Computed values

formula  space group  functional  result
BiCuSe₂  R-3m, rhombohedral  DFT-HSE06  computed smallest valence-to-conduction band separation at the same k-point 1.07 eV; D_calc 7.91 g/cc; energy above the convex hull of competing phases 87 meV per atom
GeKNO  Pca2₁, orthorhombic  HSEsol  computed smallest valence-to-conduction band separation at the same k-point 4.59 eV; D_calc 3.97 g/cc; energy above the convex hull of competing phases -65 meV per atom
Y(OH)F2·H2O  Pnma  r²SCAN+rVV10  computed smallest valence-to-conduction band separation at the same k-point 6.61 eV
Br₂Cs₂I₄Pd  Imm2, orthorhombic  DFT-HSE06  computed smallest valence-to-conduction band separation at the same k-point 1.33 eV
Br₂CuO₂Sr₂  I4/mmm, tetragonal  DFT-HSE06  computed smallest valence-to-conduction band separation at the same k-point 3.36 eV
H₆LiMn₂Re  Fm-3m, cubic  DFT-r2SCAN  computed smallest valence-to-conduction band separation at the same k-point 2.29 eV
CsMnPO4  Pna21  DFT-HSE06  computed smallest valence-to-conduction band separation at the same k-point 5.02 eV
Cu₅F₁₈Mn₄  C2, monoclinic  DFT-r2SCAN  computed smallest valence-to-conduction band separation at the same k-point 0.43 eV